DFT results

MEAM (force field) predicts that V5Pd (space group P4/mmm) has a conventional cell volume (6 atoms) of 84.77 Å³ and a volume per atom of 14.13 Å³. MS1 gives rhombohedral CaHfO6Sc2 (space group No. 148) a conventional cell volume (hexagonal axes, 30 atoms) of 427.3 Å³. r2SCAN predicts that hexagonal Fe3Hf2Si (space group No. 194) has a conventional cell volume of 169.9 Å³ and a number of atoms in the cell of 12. PBEsol predicts that rhombohedral Cd4SSnTe4 (space group No. 166) has a conventional cell volume (hexagonal axes, 30 atoms) of 785.2 Å³. r2SCAN gives monoclinic Al3In5N8 (space group No. 8) a conventional cell volume of 430.4 Å³ and a number of formula units Z of 2. PBE+D3(BJ) predicts that NbSn3Te8 (space group P-6m2) has a conventional cell volume of 347.2 Å³, a number of formula units Z of 1 and a volume per atom of 28.93 Å³. r2SCAN gives orthorhombic AsPZr (space group No. 51) a conventional cell volume of 214.9 Å³, a number of atoms in the cell of 12 and a volume per atom of 17.91 Å³. BEEF-vdW gives tetragonal Al6Pt4RhRu (space group No. 139) a conventional cell volume of 348.0 Å³, a number of atoms in the cell of 24 and a volume per atom of 14.50 Å³. r2SCAN gives cubic AcLa7 (space group No. 225) a conventional cell volume (Z = 4) of 1211 Å³. PBEsol predicts that monoclinic O4TiZr (space group No. 11) has a conventional cell volume (12 atoms) of 223.2 Å³ and a volume per atom of 18.60 Å³. r2SCAN gives tetragonal AsTa (space group No. 109) a conventional cell volume of 138.7 Å³, a number of atoms in the cell of 8 and a volume per atom of 17.34 Å³. r2SCAN gives rhombohedral MoO8RbVZn2 (space group No. 146) a conventional cell volume (hexagonal axes) of 578.0 Å³, a number of formula units Z of 3 and a volume per atom of 14.82 Å³. PBEsol gives orthorhombic Cu2MnS4Sn (space group No. 42) a conventional cell volume (32 atoms) of 627.9 Å³ and a volume per atom of 19.62 Å³. PBEsol gives trigonal HgMnSeTe (space group No. 156) a conventional cell volume (4 atoms) of 116.5 Å³ and a volume per atom of 29.12 Å³. r2SCAN predicts that YRh2Ga3 (space group Cmcm) has a conventional cell volume of 411.8 Å³ and a number of formula units Z of 4. r2SCAN predicts that Mg5FeGe3 (space group C2/m) has a conventional cell volume (36 atoms) of 739.4 Å³ and a volume per atom of 20.54 Å³.